Calculations on monoclinic In3Pt2Sr2 in No. 12 with DFT (r2SCAN) yield an E_form of -0.78 eV per atom. Calculations on BiCdO2Cl in P21/m with optB88-vdW yield an E_form of -1.39 eV per atom. With DFT (r2SCAN), we obtain for NiRu3Pt3 in Pnma an E_form of -0.02 eV per atom. Calculations on hexagonal Cu3Ti2Si in No. 194 with DFT (r2SCAN) yield an E_form of -0.37 eV per atom. With DFT (r2SCAN), we obtain for tetragonal Ni2MnTa in No. 123 an E_form of -0.19 eV per atom. With r2SCAN+rVV10, we obtain for monoclinic C18H10Cl2N2 in No. 14 an E_form of -0.03 eV per atom. Calculations on orthorhombic Mn3MgSe4 in No. 31 with r2SCAN+rVV10 yield an E_form of -1.03 eV per atom. With DFT (r2SCAN), we obtain for monoclinic TaAl2C2 in No. 12 (ordered variant in C2/m) an E_form of -0.03 eV per atom.